First-principles data

DFT-r2SCAN predicts that Mg₃ZnGa₂ in Cmmm has a Zn 3d PDOS at EF (states/eV/Zn atom) of 0.008, a Ga 4s PDOS at EF (states/eV/Ga atom) of 0.076 and a Ga 4p PDOS at EF (states/eV/Ga atom) of 0.47.
DFT-r2SCAN gives BaCa₃Mg₄ in P4/mmm a Ba 5d PDOS at EF (states/eV/Ba atom) of 1.51 and a Ca 3d PDOS at EF (states/eV/Ca atom) of 0.80.
DFT-r2SCAN predicts that CaLaNi₈B₂ in P6/mmm has a Ca 3d PDOS at EF (states/eV/Ca atom) of 0.092, a La 5d PDOS at EF (states/eV/La atom) of 0.18, a La 4f PDOS at EF (states/eV/La atom) of 0.036, a Ni 3d PDOS at EF (states/eV/Ni atom) of 0.29 and a B 2p PDOS at EF (states/eV/B atom) of 0.15.
DFT-r2SCAN predicts that MnPtAl in P6₃/mmc has a Mn 3d PDOS at EF (states/eV/Mn atom) of 0.27, a Pt 5d PDOS at EF (states/eV/Pt atom) of 0.18 and an Al 3p PDOS at EF (states/eV/Al atom) of 0.30.
DFT-r2SCAN gives Ti₂Fe₂Co₂InGa in P4̄m2 a Ga 4p PDOS at EF (states/eV/Ga atom) of 0.13.
DFT-r2SCAN predicts that Mg₅Ga₂Sn₂ in Cmce has a Ga 4s PDOS at EF (states/eV/Ga atom) of 0.070, a Ga 4p PDOS at EF (states/eV/Ga atom) of 0.70, a Sn 5s PDOS at EF (states/eV/Sn atom) of 0.055 and a Sn 5p PDOS at EF (states/eV/Sn atom) of 0.54.
DFT-r2SCAN gives Hf₄Bi₂SbP in P3̄m1 a Hf 5d PDOS at EF (states/eV/Hf atom) of 0.44, a Bi 6s PDOS at EF (states/eV/Bi atom) of 0.005, a Bi 6p PDOS at EF (states/eV/Bi atom) of 0.059, a Sb 5s PDOS at EF (states/eV/Sb atom) of 0.001, a Sb 5p PDOS at EF (states/eV/Sb atom) of 0.036 and a P 3p PDOS at EF (states/eV/P atom) of 0.024.
DFT-r2SCAN gives MgZrAl₂ in P4/mmm a Zr 4d PDOS at EF (states/eV/Zr atom) of 0.65 and an Al 3p PDOS at EF (states/eV/Al atom) of 0.14.
DFT-r2SCAN gives Au₃AlSn₂ in Pm an Au 5d PDOS at EF (states/eV/Au atom) of 0.11, an Al 3p PDOS at EF (states/eV/Al atom) of 0.34, a Sn 5s PDOS at EF (states/eV/Sn atom) of 0.13 and a Sn 5p PDOS at EF (states/eV/Sn atom) of 0.48.
DFT-r2SCAN gives Ti₃GeCN in P3̄m1 a Ti 3d PDOS at EF (states/eV/Ti atom) of 0.55, a Ge 4s PDOS at EF (states/eV/Ge atom) of 0.012, a Ge 4p PDOS at EF (states/eV/Ge atom) of 0.15, a C 2p PDOS at EF (states/eV/C atom) of 0.032 and a N 2p PDOS at EF (states/eV/N atom) of 0.13.
DFT-r2SCAN gives HfTi₂Nb₂ in P2₁/m a Hf 5d PDOS at EF (states/eV/Hf atom) of 0.65, a Ti 3d PDOS at EF (states/eV/Ti atom) of 0.90 and a Nb 4d PDOS at EF (states/eV/Nb atom) of 0.82.
DFT-r2SCAN predicts that SrFeGe2 in P21/m has a Sr 4d PDOS at EF (states/eV/Sr atom) of 0.21, a Fe 3d PDOS at EF (states/eV/Fe atom) of 0.97, a Ge 4s PDOS at EF (states/eV/Ge atom) of 0.026 and a Ge 4p PDOS at EF (states/eV/Ge atom) of 0.25.
r2SCAN+rVV10 predicts that HgCdTeS in R3m has a Hg 5d PDOS at EF (states/eV/Hg atom) of 0.002, a Cd 4d PDOS at EF (states/eV/Cd atom) of 0.00, a Te 5s PDOS at EF (states/eV/Te atom) of 0.00, a Te 5p PDOS at EF (states/eV/Te atom) of 0.020 and a S 3p PDOS at EF (states/eV/S atom) of 0.001.
DFT-r2SCAN predicts that YbAuSb in P6₃mc has an Yb 5d PDOS at EF (states/eV/Yb atom) of 0.13, an Yb 4f PDOS at EF (states/eV/Yb atom) of 0.087, an Au 5d PDOS at EF (states/eV/Au atom) of 0.035, a Sb 5s PDOS at EF (states/eV/Sb atom) of 0.013 and a Sb 5p PDOS at EF (states/eV/Sb atom) of 0.087.
DFT-r2SCAN predicts that Sc₅Co₂IrIn₂ in P4/mbm has a Sc 3d PDOS at EF (states/eV/Sc atom) of 0.56, a Co 3d PDOS at EF (states/eV/Co atom) of 0.36, an Ir 5d PDOS at EF (states/eV/Ir atom) of 0.12, an In 5s PDOS at EF (states/eV/In atom) of 0.029 and an In 5p PDOS at EF (states/eV/In atom) of 0.33.
DFT-r2SCAN predicts that Ce₂Zn₁₇ in P6₃/mmc has a Ce 5d PDOS at EF (states/eV/Ce atom) of 0.71 and a Zn 3d PDOS at EF (states/eV/Zn atom) of 0.006.